DFT results

| formula | symmetry | case | method | remark | result | experimental value |
|---|---|---|---|---|---|---|
| Ba2Ga2SiO7 (100) | P2_1 | terminated by a half layer of Ba, with O beneath | r2SCAN | - | surface energy 1.1 J/m2 | - |
| K2NaGaBr4 | P2/m | - | r2SCAN+rVV10 | - | electron density of states mass 0.76 m_e; effective density of conduction states at 300 K 1.7e+19 per cm³; distance to the next conduction band 0.90 eV; hole mass 3.2 m_e; hole density of states mass 6.1 m_e; effective density of valence states at 300 K 3.7e+20 per cm³ | - |
| Ba4SnI4 | C2/m | - | r2SCAN+rVV10 | - | elastic constant (C44) 6.2 GPa; elastic constant (C55) 5.2 GPa; elastic constant (C66) 13.3 GPa; elastic constant (C15) -2.6 GPa; elastic constant (C25) -2.0 GPa; elastic constant (C35) 11.0 GPa | - |
| ZnSn(SO4)2 | R-3 | - | r2SCAN | - | mean Bader basin volume (Zn) 8.6 Å³; mean Bader basin volume (Sn) 19.4 Å³; mean Bader basin volume (S) 3.4 Å³; mean Bader basin volume (O) 13.3 Å³ | - |
| ZrNb2Al5 | I4/mmm | - | r2SCAN | - | electrons per atom (filled shells, Zr 4d) 3.5; band centre from the Fermi level (filled shells, Zr 4d) -2.44 eV; electrons per atom (filled shells, Nb 4d) 4.4; band centre from the Fermi level (filled shells, Nb 4d) -2.38 eV; electrons per atom (filled shells, Al 3p) 2.1; band centre from the Fermi level (filled shells, Al 3p) -3.59 eV | - |
| Sn(100)/Cu3VSe4(110) interface | - | - | r2SCAN+rVV10 | - | shortest distance across 2.64 Å; interface dipole -0.28 eV | - |
| RaIrF6 | R-3m | - | HSE06 | - | calculated band gap 2.1 eV | - |
| Ni3TeO6 | R3 | - | r2SCAN+U | - | sizes of spin moments (with spin-orbit coupling, Ni) 1.69 μB | - |
| Dy2GeBr2 | P-3m1 | - | r2SCAN+rVV10 shifted to the HSE06 gap | - | refractive index at 589 nm (across c) 2.33; refractive index at 589 nm (along c) 3.13 | - |
| Zn5S2SeTe2 | Cm | - | HSE06 | - | calculated band gap 2.0 eV | - |
| Zn3Al4Ga | R-3m | strained +2.4% in shear between [1-100] and [11-20] | HSE06 | - | calculated band gap 0.0 eV | - |
| Ti4GaSiC2 | P-6m2 | - | r2SCAN | - | unscreened plasma energy of free electrons 3.62 eV; least unscreened plasma energy over polarisations 2.91 eV; lowest plasmon 17.21 eV; sunlight absorbed by an opaque piece 47 %; daylight through a 10 nm film 26 %; width of hyperbolic range 0.00 eV | - |
| ordered AlP0.625As0.375 | Amm2 | Amm2 ordering, 38% unlike pairs | GFN1-xTB (tight binding) | - | volume 21 Å³/atom | - |
| Ba2CdN2 | I4/mmm | +1% uniaxial strain parallel to [110] | PBEsol | - | calculated smallest direct gap 0.305 eV | - |
| SrMg2Al2N4 | Cm | for T = 300 K | r2SCAN | - | cubic forces at classical thermal displacements percent of harmonic 14; four phonon percent of heat carrying phonons scattering 5; tunnelling percent of conductivity 2 | - |
| CoFeBrCl4 | C2/m | - | r2SCAN+U+rVV10 shifted to the HSE06 gap | - | calculated onset above band gap 0.09 eV; onset of direct absorption at 10 per μm 2.82 eV; direct absorption at 589 nm 0.00 per μm; efficiency of an ideal solar cell 0.5 μm thick by direct absorption 13.9 % | - |
| Li6UTi2N6 | P-31m | - | HSE06 | - | calculated band gap 0.9 eV | - |
| InSe3 | P1 | substitutional oxygen on the selenium site (O(Se)), site 1a: 0.56 0.9 0.86 | r2SCAN+rVV10 with HSE06 band edges | further charges may be stable | transition level above valence band (+1/0) 0.15 eV; transition level below conduction band (+1/0) 1.26 eV; transition level above valence band (0/-2) 0.90 eV; transition level below conduction band (0/-2) 0.50 eV | - |
| SrYAgTe2S | Cmcm | - | r2SCAN+rVV10 | - | mean on site force constant (Ag) 60 N/m; mean on site force constant (Sr) 51 N/m; mean on site force constant (Y) 94 N/m; mean on site force constant (Te) 88 N/m; mean on site force constant (S) 90 N/m | - |
| In6S7 | P2_1/m | indium vacancy (V(In)), 2e site at (0.47, 0.25, 0.78), most favorable growth conditions for the defect | r2SCAN with HSE06 band edges | - | formation energy with Fermi level in mid gap -0.22 eV | - |
| V(100)/rock-salt NbN(100) interface | - | - | r2SCAN+rVV10 | - | work of separation 5.36 J/m²; shortest distance across 1.97 Å; contact potential 0.490 eV | - |
| BaSi2O5 | Pnma | - | r2SCAN | - | thermal expansion at 300 K (a) 11.9 ppm/K; thermal expansion at 300 K (b) 7.9 ppm/K; thermal expansion at 300 K (c) 16.2 ppm/K | linear thermal expansion coefficient 14.1 10⁻⁶/K |
| In2Te3 | I41md | - | r2SCAN+rVV10 | - | bulk over shear modulus 2.06; longitudinal sound speed 2.23 km/s; transverse sound speed 1.21 km/s; mean sound speed 1.35 km/s; Debye temperature 117 K; minimum lattice thermal conductivity 0.22 W/(m K) | In2Te3 (F-43m): longitudinal speed of sound 2.56 km/s; In2Te3 (α, F-43m): Debye temperature 159 K (polycrystal, from elastic constants, sound velocities) |
| Ge4SeS3 | Pm | holes | r2SCAN with spin–orbit coupling | The undoped crystal's own electrons and holes change the coefficient by 10 μV/K or more up to 10¹⁹ per cm³ at 900 K, and the second set's often at heavier doping and lower temperature too. Those values hang on the gap, and on giving electrons and holes the same relaxation time. r2SCAN usually makes a gap too narrow. HSE06 gives these bands a gap of 1.05 eV | Seebeck coefficient at 900 K (doping 1e+18 per cm³) 268 μV/K; Seebeck coefficient at 900 K (doping 1e+19 per cm³) 498 μV/K; Seebeck coefficient at 900 K (doping 1e+20 per cm³) 318 μV/K; Seebeck coefficient at 900 K (doping 1e+21 per cm³) 144 μV/K | - |
| orthorhombic Ag2SO4 | - | - | r2SCAN | - | elastic constant (C11) 79.4 GPa; elastic constant (C12) 55.0 GPa; elastic constant (C13) 65.9 GPa; elastic constant (C22) 70.3 GPa; elastic constant (C23) 69.8 GPa; elastic constant (C33) 129 GPa | - |
| Ce5GeSb3 | P6_3/mcm | - | r2SCAN | - | density 7.12 g/cm³; energy above competing phases 33 meV/atom; cohesive energy 4.65 eV/atom | - |
| Pt | - | (110)-plane biaxial strain: +1% | r2SCAN | - | density of states within about 0.2 eV of the Fermi level 1.746 states/eV per atom; mean Fermi velocity 4.348 10⁵ m/s; Drude plasma energy (mean over directions) 8.783 eV; resistivity times mean free path, ρλ (mean over directions) 3.667 10⁻¹⁶ Ω m²; energy relative to the unstrained cell 2.694 meV/atom; mean in-plane stress, positive in tension 2.993 GPa | unstrained Pt (fcc, Fm-3m): plasma energy 5.15 eV (optical) |
| NbV2Sb | Ama2 | - | r2SCAN | - | field gradient Vzz (Nb) 2.51 ×10²¹ V/m²; field gradient's asymmetry (Nb) 0.55; quadrupole coupling size (Nb) 19.4 MHz; highest NQR line (Nb) 3.15 MHz; field gradient Vzz (Sb) 3.06 ×10²¹ V/m²; field gradient's asymmetry (Sb) 0.16 | - |
| BiGaO3 | Pcca | - | Boltzmann equation in r2SCAN+rVV10 | - | share of the lattice thermal conductivity that is tunnelling between modes at 300 K by the Boltzmann equation in r2SCAN 15.99 %; ratio of the best direction's lattice thermal conductivity to the worst's at 300 K by the Boltzmann equation in r2SCAN 2.02; lattice thermal conductivity in its worst direction at 300 K by the Boltzmann equation in r2SCAN 1.87 W/(m K); mean width of the phonons, as a share of their frequency, at 300 K by the Boltzmann equation in r2SCAN 2.88 %; mean lattice thermal conductivity at 300 K by the Boltzmann equation in r2SCAN 2.96 W/(m K); mean lattice thermal conductivity in r2SCAN with dispersion forces at 300 K in grains of 20 nm 1.89 W/(m K) | - |
| Mg2ScSn | P4/mmm | pressurized to 6 GPa | LAK | - | calculated band gap 0.0 eV | - |
| Pb2CeF8 | C2/m | - | r2SCAN+rVV10 | - | hole mass (at 14° from c) 2.5 m_e; hole mass (along b) 3.4 m_e; hole mass (at 14° from the normal to the bc plane) 4.6 m_e | - |
| ordered Rb0.25K0.75ZnCl3 | R32 | - | r2SCAN+rVV10 | - | mean Bader basin volume (Rb) 30.2 Å³; mean Bader basin volume (K) 21.0 Å³; mean Bader basin volume (Zn) 16.0 Å³; mean Bader basin volume (Cl) 37.8 Å³ | - |